Calculated properties

We ran r2SCAN meta-GGA on MgHf2Pd9 (P4/mmm) and found that its Hf 5d projected DOS at the Fermi level (states/eV per Hf atom) is 0.38 and its Pd 4d projected DOS at the Fermi level (states/eV per Pd atom) is 0.31.
When AlMgPt (#62) is calculated with r2SCAN meta-GGA, the Pt 5d projected DOS at the Fermi level (states/eV per Pt atom) is 0.17 and the Al 3p projected DOS at the Fermi level (states/eV per Al atom) is 0.47.
We ran r2SCAN meta-GGA on AlGa₂Zn₄ (#166) and found that its Zn 3d projected DOS at the Fermi level (states/eV per Zn atom) is 0.008, its Ga 4s projected DOS at the Fermi level (states/eV per Ga atom) is 0.093, its Ga 4p projected DOS at the Fermi level (states/eV per Ga atom) is 0.25 and its Al 3p projected DOS at the Fermi level (states/eV per Al atom) is 0.26.
When AsGe₂V₅ (#140) is calculated with r2SCAN meta-GGA, the V 3d projected DOS at the Fermi level (states/eV per V atom) is 1.15, the Ge 4s projected DOS at the Fermi level (states/eV per Ge atom) is 0.004, the Ge 4p projected DOS at the Fermi level (states/eV per Ge atom) is 0.099, the As 4s projected DOS at the Fermi level (states/eV per As atom) is 0.005 and the As 4p projected DOS at the Fermi level (states/eV per As atom) is 0.064.
When Al₂Mg₅ (#72) is calculated with r2SCAN meta-GGA, the Al 3p projected DOS at the Fermi level (states/eV per Al atom) is 0.65.
When La2MgIr4Sn3 (P-4m2) is calculated with r2SCAN meta-GGA, the La 5d projected DOS at the Fermi level (states/eV per La atom) is 0.78, the La 4f projected DOS at the Fermi level (states/eV per La atom) is 0.10, the Ir 5d projected DOS at the Fermi level (states/eV per Ir atom) is 0.45, the Sn 5s projected DOS at the Fermi level (states/eV per Sn atom) is 0.049 and the Sn 5p projected DOS at the Fermi level (states/eV per Sn atom) is 0.46.
When HfZrCuGe4 (Cmcm) is calculated with r2SCAN meta-GGA, the Hf 5d projected DOS at the Fermi level (states/eV per Hf atom) is 0.33, the Zr 4d projected DOS at the Fermi level (states/eV per Zr atom) is 0.59, the Cu 3d projected DOS at the Fermi level (states/eV per Cu atom) is 0.11, the Ge 4s projected DOS at the Fermi level (states/eV per Ge atom) is 0.016 and the Ge 4p projected DOS at the Fermi level (states/eV per Ge atom) is 0.17.
When Fe₂LaP₂ (#139) is calculated with r2SCAN meta-GGA, the La 5d projected DOS at the Fermi level (states/eV per La atom) is 0.44, the La 4f projected DOS at the Fermi level (states/eV per La atom) is 0.099, the Fe 3d projected DOS at the Fermi level (states/eV per Fe atom) is 0.58 and the P 3p projected DOS at the Fermi level (states/eV per P atom) is 0.10.
When NbRh₃Sn₂ (#74) is calculated with r2SCAN meta-GGA, the Nb 4d projected DOS at the Fermi level (states/eV per Nb atom) is 0.83, the Rh 4d projected DOS at the Fermi level (states/eV per Rh atom) is 0.36, the Sn 5s projected DOS at the Fermi level (states/eV per Sn atom) is 0.030 and the Sn 5p projected DOS at the Fermi level (states/eV per Sn atom) is 0.10.
When MgRh5 (Cmmm) is calculated with r2SCAN meta-GGA, the Rh 4d projected DOS at the Fermi level (states/eV per Rh atom) is 1.37.
We ran r2SCAN meta-GGA on WPd6Al (P4/mmm) and found that its W 5d projected DOS at the Fermi level (states/eV per W atom) is 1.96, its Pd 4d projected DOS at the Fermi level (states/eV per Pd atom) is 0.25 and its Al 3p projected DOS at the Fermi level (states/eV per Al atom) is 0.45.
When Ga₂Y (#191) is calculated with r2SCAN meta-GGA, the Y 4d projected DOS at the Fermi level (states/eV per Y atom) is 0.70, the Ga 4s projected DOS at the Fermi level (states/eV per Ga atom) is 0.012 and the Ga 4p projected DOS at the Fermi level (states/eV per Ga atom) is 0.16.
We ran r2SCAN meta-GGA on NbScW₄ (#216) and found that its Sc 3d projected DOS at the Fermi level (states/eV per Sc atom) is 0.22, its Nb 4d projected DOS at the Fermi level (states/eV per Nb atom) is 0.21 and its W 5d projected DOS at the Fermi level (states/eV per W atom) is 0.34.
When Au₆Ba₂GeIn (#12) is calculated with r2SCAN meta-GGA, the Ba 5d projected DOS at the Fermi level (states/eV per Ba atom) is 0.45, the Au 5d projected DOS at the Fermi level (states/eV per Au atom) is 0.072, the In 5s projected DOS at the Fermi level (states/eV per In atom) is 0.082, the In 5p projected DOS at the Fermi level (states/eV per In atom) is 0.52, the Ge 4s projected DOS at the Fermi level (states/eV per Ge atom) is 0.084 and the Ge 4p projected DOS at the Fermi level (states/eV per Ge atom) is 0.44.
When Al₆Fe₅Mn (#65) is calculated with r2SCAN meta-GGA, the Mn 3d projected DOS at the Fermi level (states/eV per Mn atom) is 0.41, the Fe 3d projected DOS at the Fermi level (states/eV per Fe atom) is 0.50 and the Al 3p projected DOS at the Fermi level (states/eV per Al atom) is 0.14.
When CuTe₈Zr₄ (#216) is calculated with r²SCAN+rVV10, the Cu 3d projected DOS at the Fermi level (states/eV per Cu atom) is 0.039, the Zr 4d projected DOS at the Fermi level (states/eV per Zr atom) is 0.84, the Te 5s projected DOS at the Fermi level (states/eV per Te atom) is 0.004 and the Te 5p projected DOS at the Fermi level (states/eV per Te atom) is 0.10.
When Fe₄Rh₃ (#139) is calculated with r2SCAN meta-GGA, the Fe 3d projected DOS at the Fermi level (states/eV per Fe atom) is 0.43 and the Rh 4d projected DOS at the Fermi level (states/eV per Rh atom) is 0.48.
When BRh₃U (#221) is calculated with r2SCAN meta-GGA, the U 6d projected DOS at the Fermi level (states/eV per U atom) is 0.078, the U 5f projected DOS at the Fermi level (states/eV per U atom) is 2.59, the Rh 4d projected DOS at the Fermi level (states/eV per Rh atom) is 0.36 and the B 2p projected DOS at the Fermi level (states/eV per B atom) is 0.028.
When Al₉Hf₂Sc (#123) is calculated with r2SCAN meta-GGA, the Sc 3d projected DOS at the Fermi level (states/eV per Sc atom) is 0.45, the Hf 5d projected DOS at the Fermi level (states/eV per Hf atom) is 0.59 and the Al 3p projected DOS at the Fermi level (states/eV per Al atom) is 0.15.
When Ir₅P₂Sc₂ (#123) is calculated with r2SCAN meta-GGA, the Sc 3d projected DOS at the Fermi level (states/eV per Sc atom) is 0.16, the Ir 5d projected DOS at the Fermi level (states/eV per Ir atom) is 0.38 and the P 3p projected DOS at the Fermi level (states/eV per P atom) is 0.11.
We ran r2SCAN meta-GGA on AlGeMg₄Pt₂ (#187) and found that its Pt 5d projected DOS at the Fermi level (states/eV per Pt atom) is 0.10, its Al 3p projected DOS at the Fermi level (states/eV per Al atom) is 0.33, its Ge 4s projected DOS at the Fermi level (states/eV per Ge atom) is 0.038 and its Ge 4p projected DOS at the Fermi level (states/eV per Ge atom) is 0.25.
We ran r2SCAN meta-GGA on GaIn₂Pd₄Sr (#166) and found that its Sr 4d projected DOS at the Fermi level (states/eV per Sr atom) is 0.55, its Pd 4d projected DOS at the Fermi level (states/eV per Pd atom) is 0.23, its In 5s projected DOS at the Fermi level (states/eV per In atom) is 0.081, its In 5p projected DOS at the Fermi level (states/eV per In atom) is 0.45, its Ga 4s projected DOS at the Fermi level (states/eV per Ga atom) is 0.12 and its Ga 4p projected DOS at the Fermi level (states/eV per Ga atom) is 0.31.
When Ba₂Cu₂Pd (#12) is calculated with r2SCAN meta-GGA, the Ba 5d projected DOS at the Fermi level (states/eV per Ba atom) is 0.60, the Pd 4d projected DOS at the Fermi level (states/eV per Pd atom) is 0.14 and the Cu 3d projected DOS at the Fermi level (states/eV per Cu atom) is 0.063.
When ordered Mg₀.₅Zn₀.₅Pt (#123) is calculated with r2SCAN meta-GGA, the Pt 5d projected DOS at the Fermi level (states/eV per Pt atom) is 0.16 and the Zn 3d projected DOS at the Fermi level (states/eV per Zn atom) is 0.009.
We ran r2SCAN meta-GGA on Pd2GaAl2 (P-3m1) and found that its Pd 4d projected DOS at the Fermi level (states/eV per Pd atom) is 0.14, its Ga 4s projected DOS at the Fermi level (states/eV per Ga atom) is 0.047, its Ga 4p projected DOS at the Fermi level (states/eV per Ga atom) is 0.24 and its Al 3p projected DOS at the Fermi level (states/eV per Al atom) is 0.20.
When Ge₄Pd (#125) is calculated with r²SCAN+rVV10, the Pd 4d projected DOS at the Fermi level (states/eV per Pd atom) is 0.26, the Ge 4s projected DOS at the Fermi level (states/eV per Ge atom) is 0.097 and the Ge 4p projected DOS at the Fermi level (states/eV per Ge atom) is 0.32.
When Ba6AsPo2I3 (C2/m) is calculated with r²SCAN+rVV10, the Ba 5d projected DOS at the Fermi level (states/eV per Ba atom) is 0.71, the As 4s projected DOS at the Fermi level (states/eV per As atom) is 0.002, the As 4p projected DOS at the Fermi level (states/eV per As atom) is 0.046, the Po 6p projected DOS at the Fermi level (states/eV per Po atom) is 0.039 and the I 5p projected DOS at the Fermi level (states/eV per I atom) is 0.032.
When Zr5Pd9P7 (Amm2) is calculated with r2SCAN meta-GGA, the Zr 4d projected DOS at the Fermi level (states/eV per Zr atom) is 0.49, the Pd 4d projected DOS at the Fermi level (states/eV per Pd atom) is 0.22 and the P 3p projected DOS at the Fermi level (states/eV per P atom) is 0.15.
We ran r2SCAN meta-GGA on Sc5PdIn4 (P4/mmm) and found that its Sc 3d projected DOS at the Fermi level (states/eV per Sc atom) is 0.83, its Pd 4d projected DOS at the Fermi level (states/eV per Pd atom) is 0.18, its In 5s projected DOS at the Fermi level (states/eV per In atom) is 0.025 and its In 5p projected DOS at the Fermi level (states/eV per In atom) is 0.23.
We ran r2SCAN meta-GGA on La₂Pt₃Zn (#69) and found that its La 5d projected DOS at the Fermi level (states/eV per La atom) is 0.77, its La 4f projected DOS at the Fermi level (states/eV per La atom) is 0.082, its Pt 5d projected DOS at the Fermi level (states/eV per Pt atom) is 0.22 and its Zn 3d projected DOS at the Fermi level (states/eV per Zn atom) is 0.009.
We ran r2SCAN meta-GGA on Cu₂Mg₈Ru (#71) and found that its Ru 4d projected DOS at the Fermi level (states/eV per Ru atom) is 0.91 and its Cu 3d projected DOS at the Fermi level (states/eV per Cu atom) is 0.044.
When AlSc₂Zr₅ (#38) is calculated with r2SCAN meta-GGA, the Sc 3d projected DOS at the Fermi level (states/eV per Sc atom) is 0.79, the Zr 4d projected DOS at the Fermi level (states/eV per Zr atom) is 1.00 and the Al 3p projected DOS at the Fermi level (states/eV per Al atom) is 0.35.